{"formula": "BaTi2O5 (barium dititanate)", "sg": "Pnma", "xc": "r2SCAN + spin-orbit coupling", "spin-orbit-induced spin splitting in the valence band [meV]": 0.00, "valence-band spin-splitting coefficient α [eV Å]": 0.00, "conduction-band spin splitting [meV]": 0.00, "spin-splitting coefficient α_CB [eV Å]": 0.00}
{"formula": "MgNaAsO4", "sg": "Pnma", "xc": "r2SCAN + spin-orbit coupling", "spin-orbit-induced spin splitting in the valence band [meV]": 0.00, "valence-band spin-splitting coefficient α [eV Å]": 0.00, "conduction-band spin splitting [meV]": 0.00, "spin-splitting coefficient α_CB [eV Å]": 0.00}
{"formula": "Nb2Sn2O7", "sg": "C2/m", "xc": "r2SCAN + spin-orbit coupling", "spin-orbit-induced spin splitting in the valence band [meV]": 0.00, "valence-band spin-splitting coefficient α [eV Å]": 0.00, "conduction-band spin splitting [meV]": 0.00, "spin-splitting coefficient α_CB [eV Å]": 0.00}
{"formula": "MgC2 (magnesium acetylide)", "sg": "P4_2/mnm", "xc": "r2SCAN + spin-orbit coupling", "spin-orbit-induced spin splitting in the valence band [meV]": 0.00, "valence-band spin-splitting coefficient α [eV Å]": 0.00, "conduction-band spin splitting [meV]": 0.00, "spin-splitting coefficient α_CB [eV Å]": 0.00}
{"formula": "InGaAl2S6", "sg": "C2/c", "xc": "r2SCAN + spin-orbit coupling", "spin-orbit-induced spin splitting in the valence band [meV]": 0.00, "valence-band spin-splitting coefficient α [eV Å]": 0.00, "conduction-band spin splitting [meV]": 0.00, "spin-splitting coefficient α_CB [eV Å]": 0.00}
{"formula": "PbCaSr2Br8", "sg": "P2/m", "xc": "r2SCAN + spin-orbit coupling", "spin-orbit-induced spin splitting in the valence band [meV]": 0.00, "valence-band spin-splitting coefficient α [eV Å]": 0.00, "conduction-band spin splitting [meV]": 0.00, "spin-splitting coefficient α_CB [eV Å]": 0.00}
{"formula": "AgHg2I", "sg": "R3m", "xc": "r2SCAN + spin-orbit coupling", "spin-orbit-induced spin splitting in the valence band [meV]": 0.00, "conduction-band spin splitting [meV]": 190}
{"formula": "Ga3LaCaO7", "sg": "Cmm2", "xc": "r2SCAN + spin-orbit coupling", "spin-orbit-induced spin splitting in the valence band [meV]": 0.00, "conduction-band spin splitting [meV]": 0.00}
{"formula": "ZnPd(NH3)4(C2O4)2·4H2O", "sg": "I222", "xc": "r2SCAN + spin-orbit coupling", "spin-orbit-induced spin splitting in the valence band [meV]": 0.00, "conduction-band spin splitting [meV]": 0.00}
{"formula": "Ba3AsN", "sg": "Pnma", "xc": "r2SCAN + spin-orbit coupling", "spin-orbit-induced spin splitting in the valence band [meV]": 0.00, "valence-band spin-splitting coefficient α [eV Å]": 0.00, "conduction-band spin splitting [meV]": 0.00, "spin-splitting coefficient α_CB [eV Å]": 0.00}
{"formula": "NbCuN2", "sg": "R-3m", "xc": "r2SCAN + spin-orbit coupling", "spin-orbit-induced spin splitting in the valence band [meV]": 0.00, "valence-band spin-splitting coefficient α [eV Å]": 0.00, "conduction-band spin splitting [meV]": 0.00, "spin-splitting coefficient α_CB [eV Å]": 0.00}
{"formula": "Cs2GeBr2Cl4", "sg": "I4/mmm", "xc": "r2SCAN + spin-orbit coupling", "spin-orbit-induced spin splitting in the valence band [meV]": 0.00, "valence-band spin-splitting coefficient α [eV Å]": 0.00, "conduction-band spin splitting [meV]": 0.00, "spin-splitting coefficient α_CB [eV Å]": 0.00}
{"formula": "AgGeTe3", "sg": "Cc", "xc": "r2SCAN + spin-orbit coupling", "spin-orbit-induced spin splitting in the valence band [meV]": 10, "valence-band spin-splitting coefficient α [eV Å]": 0.24, "conduction-band spin splitting [meV]": 54}
{"formula": "Mo3CsI3Cl4", "sg": "P-31c", "xc": "r2SCAN + spin-orbit coupling", "spin-orbit-induced spin splitting in the valence band [meV]": 0.00, "valence-band spin-splitting coefficient α [eV Å]": 0.00, "conduction-band spin splitting [meV]": 0.00, "spin-splitting coefficient α_CB [eV Å]": 0.00}
{"formula": "NbPaK2O6", "sg": "P4mm", "xc": "r2SCAN + spin-orbit coupling", "spin-orbit-induced spin splitting in the valence band [meV]": 130, "valence-band spin-splitting coefficient α [eV Å]": 0.59, "conduction-band spin splitting [meV]": 53}
{"formula": "Rb2Se2S", "sg": "Cmc21", "xc": "r2SCAN + spin-orbit coupling", "spin-orbit-induced spin splitting in the valence band [meV]": 1, "valence-band spin-splitting coefficient α [eV Å]": 0.05, "conduction-band spin splitting [meV]": 0.00, "spin-splitting coefficient α_CB [eV Å]": 0.20}
{"formula": "Ac2LaK3S6", "sg": "C2/m", "xc": "r2SCAN + spin-orbit coupling", "spin-orbit-induced spin splitting in the valence band [meV]": 0.00, "valence-band spin-splitting coefficient α [eV Å]": 0.00, "conduction-band spin splitting [meV]": 0.00, "spin-splitting coefficient α_CB [eV Å]": 0.00}
{"formula": "AlPSe3", "sg": "C2/m", "xc": "r2SCAN + spin-orbit coupling", "spin-orbit-induced spin splitting in the valence band [meV]": 0.00, "valence-band spin-splitting coefficient α [eV Å]": 0.00, "conduction-band spin splitting [meV]": 0.00, "spin-splitting coefficient α_CB [eV Å]": 0.00}
{"formula": "AuKP2", "sg": "C2/c", "xc": "r2SCAN + spin-orbit coupling", "spin-orbit-induced spin splitting in the valence band [meV]": 0.00, "valence-band spin-splitting coefficient α [eV Å]": 0.00, "conduction-band spin splitting [meV]": 0.00, "spin-splitting coefficient α_CB [eV Å]": 0.00}
{"formula": "HgPb2SrF8", "sg": "Pmmm", "xc": "r2SCAN + spin-orbit coupling", "spin-orbit-induced spin splitting in the valence band [meV]": 0.00, "valence-band spin-splitting coefficient α [eV Å]": 0.00, "conduction-band spin splitting [meV]": 0.00, "spin-splitting coefficient α_CB [eV Å]": 0.00}
{"formula": "KGeAsSe3", "sg": "P2_1/m", "xc": "r2SCAN + spin-orbit coupling", "spin-orbit-induced spin splitting in the valence band [meV]": 0.00, "valence-band spin-splitting coefficient α [eV Å]": 0.00, "conduction-band spin splitting [meV]": 0.00, "spin-splitting coefficient α_CB [eV Å]": 0.00}
{"formula": "SeS (selenium monosulfide)", "sg": "C2", "xc": "r2SCAN + spin-orbit coupling", "spin-orbit-induced spin splitting in the valence band [meV]": 18, "conduction-band spin splitting [meV]": 40, "spin-splitting coefficient α_CB [eV Å]": 0.24}
{"formula": "Li2LaAlH8", "sg": "P-1", "xc": "r2SCAN + spin-orbit coupling", "spin-orbit-induced spin splitting in the valence band [meV]": 0.00, "valence-band spin-splitting coefficient α [eV Å]": 0.00, "conduction-band spin splitting [meV]": 0.00, "spin-splitting coefficient α_CB [eV Å]": 0.00}
{"formula": "MgMoO4·H2O", "sg": "P-1", "xc": "r2SCAN + spin-orbit coupling", "spin-orbit-induced spin splitting in the valence band [meV]": 0.00, "valence-band spin-splitting coefficient α [eV Å]": 0.00, "conduction-band spin splitting [meV]": 0.00, "spin-splitting coefficient α_CB [eV Å]": 0.00}